Simulation summary

DFT (r2SCAN) predicts that Ca3Mg9Zn2 (Immm) has an energy above hull of 83 meV/atom, a cohesive energy of 1.80 eV/atom, a states at Fermi level of 0.55 per eV per atom, an unenhanced Sommerfeld coefficient of 18.1 mJ/(mol K²) and a density of 2.22 g/cm³.
DFT (r2SCAN) gives AlPt$_{12}$Sc$_{3}$ (P4/mmm) an energy above hull of 3 meV/atom, a cohesive energy of 6.26 eV/atom, a states at Fermi level of 0.67 per eV per atom, an unenhanced Sommerfeld coefficient of 25.1 mJ/(mol K²), a density of 16.78 g/cm³ and a formation energy with spin-orbit coupling of -0.989 eV/atom.
DFT (r2SCAN) gives As$_{3}$Ni$_{4}$RhY$_{2}$ (P-4m2) an energy above hull of 97 meV/atom, a cohesive energy of 4.85 eV/atom, a states at Fermi level of 0.77 per eV per atom, an unenhanced Sommerfeld coefficient of 18.3 mJ/(mol K²) and a density of 7.87 g/cm³.
DFT (r2SCAN) gives GeNi$_{9}$Ti$_{2}$ (P4/mmm) an energy above hull of 2 meV/atom, a cohesive energy of 4.98 eV/atom, a states at Fermi level of 0.20 per eV per atom, an unenhanced Sommerfeld coefficient of 5.5 mJ/(mol K²) and a density of 8.56 g/cm³.
DFT (r2SCAN) predicts that Au$_{5}$Ga$_{3}$Sr$_{2}$ (Ibam) has an energy above hull of 7 meV/atom, a cohesive energy of 3.55 eV/atom, a states at Fermi level of 0.38 per eV per atom, an unenhanced Sommerfeld coefficient of 9.0 mJ/(mol K²), a density of 10.5 g/cm³ and a formation energy with spin-orbit coupling of -0.635 eV/atom.
DFT (r2SCAN) gives Ni$_{2}$Rh$_{3}$Sr (P6/mmm) an energy above hull of 58 meV/atom, a cohesive energy of 4.65 eV/atom, a states at Fermi level of 1.03 per eV per atom, an unenhanced Sommerfeld coefficient of 14.58 mJ/(mol K²) and a density of 8.85 g/cm³.
DFT (r2SCAN) gives BaGe$_{2}$In$_{4}$ (P4$_{2}$/mnm) an energy above hull of 138 meV/atom, a cohesive energy of 3.00 eV/atom, a states at Fermi level of 0.37 per eV per atom, an unenhanced Sommerfeld coefficient of 6.09 mJ/(mol K²) and a density of 6.51 g/cm³.
DFT (r2SCAN) gives LaZn$_{13}$ (Fm-3c) an energy above hull of 0.0 meV/atom, a cohesive energy of 1.90 eV/atom, a states at Fermi level of 0.25 per eV per atom, an unenhanced Sommerfeld coefficient of 8.3 mJ/(mol K²) and a density of 7.51 g/cm³.
DFT (r2SCAN) gives RhPdPt2 (R-3m) an energy above hull of 6 meV/atom, a cohesive energy of 5.25 eV/atom, a states at Fermi level of 1.17 per eV per atom, an unenhanced Sommerfeld coefficient of 11.00 mJ/(mol K²), a density of 16.69 g/cm³ and a formation energy with spin-orbit coupling of -0.032 eV/atom.
DFT (r2SCAN) gives AuGa$_{3}$La$_{2}$ (Fmmm) an energy above hull of 37 meV/atom, a cohesive energy of 4.13 eV/atom, a states at Fermi level of 0.66 per eV per atom, an unenhanced Sommerfeld coefficient of 9.30 mJ/(mol K²), a density of 7.87 g/cm³ and a formation energy with spin-orbit coupling of -0.838 eV/atom.
DFT (r2SCAN) gives IrZn$_{5}$Zr$_{6}$ (Cmmm) an energy above hull of 38 meV/atom, a cohesive energy of 4.46 eV/atom, a states at Fermi level of 0.46 per eV per atom, an unenhanced Sommerfeld coefficient of 13.0 mJ/(mol K²), a density of 8.10 g/cm³ and a formation energy with spin-orbit coupling of -0.409 eV/atom.
DFT (r2SCAN) gives Sr$_{3}$Zn$_{4}$ (Immm) an energy above hull of 2 meV/atom, a cohesive energy of 1.83 eV/atom, a states at Fermi level of 0.90 per eV per atom, an unenhanced Sommerfeld coefficient of 14.91 mJ/(mol K²) and a density of 4.33 g/cm³.
DFT (r2SCAN) gives Cr$_{3}$Mo$_{5}$ (Cmmm) an energy above hull of 157 meV/atom, a cohesive energy of 4.67 eV/atom, a states at Fermi level of 0.53 per eV per atom, an unenhanced Sommerfeld coefficient of 10.00 mJ/(mol K²) and a density of 9.26 g/cm³.
DFT (r2SCAN) gives CoLa$_{4}$Pd (C2/c) an energy above hull of 77 meV/atom, a cohesive energy of 4.34 eV/atom, a states at Fermi level of 1.09 per eV per atom, an unenhanced Sommerfeld coefficient of 15.36 mJ/(mol K²) and a density of 6.58 g/cm³.
DFT (r2SCAN) predicts that La$_{5}$PtZn$_{2}$ (Pbam) has an energy above hull of 58 meV/atom, a cohesive energy of 4.00 eV/atom, a states at Fermi level of 0.90 per eV per atom, an unenhanced Sommerfeld coefficient of 17.04 mJ/(mol K²), a density of 7.30 g/cm³ and a formation energy with spin-orbit coupling of -0.459 eV/atom.
DFT (r2SCAN) gives Mn$_{2}$Pu$_{5}$S$_{12}$ (C2/m) an energy above hull of 18 meV/atom, a cohesive energy of 4.73 eV/atom, a states at Fermi level of 0.52 per eV per atom, an unenhanced Sommerfeld coefficient of 23.4 mJ/(mol K²), a density of 6.55 g/cm³ and a formation energy with spin-orbit coupling of -1.664 eV/atom.
r2SCAN+U+rVV10 gives Cl$_{8}$CrCsRb$_{2}$ (P2/m) an energy above hull of 87 meV/atom, a states at Fermi level of 0.52 per eV per atom, an unenhanced Sommerfeld coefficient of 14.9 mJ/(mol K²) and a density of 3.19 g/cm³.
DFT (r2SCAN) gives NbFeP (Pnma) an energy above hull of 0.0 meV/atom, a cohesive energy of 5.61 eV/atom, a states at Fermi level of 0.26 per eV per atom, an unenhanced Sommerfeld coefficient of 1.83 mJ/(mol K²) and a density of 7.91 g/cm³.
DFT (r2SCAN) gives Ni$_{3}$RuTi$_{8}$ (P4/mmm) an energy above hull of 10 meV/atom, a cohesive energy of 5.15 eV/atom, a states at Fermi level of 0.74 per eV per atom, an unenhanced Sommerfeld coefficient of 20.8 mJ/(mol K²) and a density of 6.24 g/cm³.
DFT (r2SCAN) gives Sr3AgAl4 (Pmmn) an energy above hull of 44 meV/atom, a cohesive energy of 3.08 eV/atom, a states at Fermi level of 0.43 per eV per atom, an unenhanced Sommerfeld coefficient of 8.16 mJ/(mol K²) and a density of 3.45 g/cm³.
r2SCAN+rVV10 predicts that K$_{3}$Po$_{2}$ (C2/c) has an energy above hull of 41 meV/atom, a cohesive energy of 2.50 eV/atom, a states at Fermi level of 0.10 per eV per atom, an unenhanced Sommerfeld coefficient of 1.15 mJ/(mol K²), a density of 4.46 g/cm³ and a formation energy with spin-orbit coupling of -0.912 eV/atom.
DFT (r2SCAN) predicts that TaW$_{4}$ (I4/m) has an energy above hull of 3 meV/atom, a cohesive energy of 8.05 eV/atom, a states at Fermi level of 0.35 per eV per atom, an unenhanced Sommerfeld coefficient of 4.10 mJ/(mol K²), a density of 18.74 g/cm³ and a formation energy with spin-orbit coupling of -0.080 eV/atom. As measured, Ta0.20W0.80 (alloy, A2 (bcc), Im-3m) has a Sommerfeld coefficient of 0.88 mJ/(mol K²) (low-temperature calorimetry).
DFT (r2SCAN) predicts that B$_{2}$Co$_{7}$Y$_{3}$ (P6$_{3}$/mmc) has an energy above hull of 91 meV/atom, a cohesive energy of 5.03 eV/atom, a states at Fermi level of 0.57 per eV per atom, an unenhanced Sommerfeld coefficient of 16.1 mJ/(mol K²) and a density of 7.36 g/cm³.
DFT (r2SCAN) gives AmB$_{2}$O$_{6}$Ra$_{2}$ (C2/m) an energy above hull of 4 meV/atom, a cohesive energy of 6.04 eV/atom, a states at Fermi level of 0.06 per eV per atom, an unenhanced Sommerfeld coefficient of 1.5 mJ/(mol K²), a density of 7.89 g/cm³ and a formation energy with spin-orbit coupling of -2.875 eV/atom.
DFT (r2SCAN) gives Y2NiSi (Amm2) an energy above hull of 44 meV/atom, a cohesive energy of 5.05 eV/atom, a states at Fermi level of 0.74 per eV per atom, an unenhanced Sommerfeld coefficient of 7.00 mJ/(mol K²) and a density of 5.14 g/cm³.
DFT (r2SCAN) predicts that Y2PtGe6 (Amm2) has an energy above hull of 94 meV/atom, a cohesive energy of 4.70 eV/atom, a states at Fermi level of 0.23 per eV per atom, an unenhanced Sommerfeld coefficient of 4.86 mJ/(mol K²), a density of 7.41 g/cm³ and a formation energy with spin-orbit coupling of -0.563 eV/atom.
DFT (r2SCAN) predicts that AuGdIn (P-62m) has an energy above hull of 0.0 meV/atom, a cohesive energy of 4.10 eV/atom, a states at Fermi level of 0.37 per eV per atom, an unenhanced Sommerfeld coefficient of 2.61 mJ/(mol K²), a density of 11.15 g/cm³ and a formation energy with spin-orbit coupling of -0.850 eV/atom.
DFT (r2SCAN) gives Ba$_{3}$BiZn$_{3}$ (P6$_{3}$/m) an energy above hull of 86 meV/atom, a cohesive energy of 2.32 eV/atom, a states at Fermi level of 0.44 per eV per atom, an unenhanced Sommerfeld coefficient of 7.28 mJ/(mol K²), a density of 5.55 g/cm³ and a formation energy with spin-orbit coupling of -0.491 eV/atom.
r2SCAN+rVV10 predicts that RbTe$_{6}$ (C2/c) has an energy above hull of 8 meV/atom, a cohesive energy of 2.58 eV/atom, a states at Fermi level of 0.13 per eV per atom, an unenhanced Sommerfeld coefficient of 2.17 mJ/(mol K²), a density of 5.64 g/cm³ and a formation energy with spin-orbit coupling of -0.313 eV/atom.
DFT (r2SCAN) gives Pt$_{4}$RhY (Cmmm) an energy above hull of 29 meV/atom, a cohesive energy of 6.07 eV/atom, a states at Fermi level of 0.56 per eV per atom, an unenhanced Sommerfeld coefficient of 7.92 mJ/(mol K²), a density of 15.19 g/cm³ and a formation energy with spin-orbit coupling of -0.676 eV/atom.
DFT (r2SCAN) predicts that CoGe$_{2}$Rh (Pmc2$_{1}$) has an energy above hull of 25 meV/atom, a cohesive energy of 4.79 eV/atom, a states at Fermi level of 0.24 per eV per atom, an unenhanced Sommerfeld coefficient of 2.28 mJ/(mol K²) and a density of 9.08 g/cm³.
DFT (r2SCAN) predicts that AlPd$_{8}$Si$_{2}$ (C2/m) has an energy above hull of 46 meV/atom, a cohesive energy of 4.78 eV/atom, a states at Fermi level of 0.39 per eV per atom, an unenhanced Sommerfeld coefficient of 10.0 mJ/(mol K²) and a density of 9.72 g/cm³.